Computed values

At the r2SCAN+rVV10 and r2SCAN level, low-temperature PbTl3Br5 shows an electron Fröhlich parameter αe of 3.53, a conduction-band polaron binding energy of 55 meV, an αh of 5.58 and a ⟨ħω_LO⟩ of 15 meV.
According to r²SCAN, orthorhombic SnCaSr [No. 62] has an electron Fröhlich parameter αe of 0.526, a conduction-band polaron binding energy of 9.1 meV, a polaron mass for electrons of 0.28 m₀, an αh of 0.735, an Eb (hole polaron) of 13 meV and a ⟨ħω_LO⟩ of 17 meV.
At the r²SCAN level, monoclinic NaHSeO4 [No. 14] shows an electron Fröhlich parameter αe of 2.95, a conduction-band polaron binding energy of 152 meV, a polaron mass for electrons of 1.2 m₀, an αh of 12.1 and a ⟨ħω_LO⟩ of 49 meV.
According to r²SCAN, TiFeIrAl [F-43m] has an electron Fröhlich parameter αe of 0.198, a conduction-band polaron binding energy of 8.7 meV, an αh of 0.149, an Eb (hole polaron) of 6.5 meV, a m* (hole polaron) of 0.44 m₀ and a ⟨ħω_LO⟩ of 44 meV.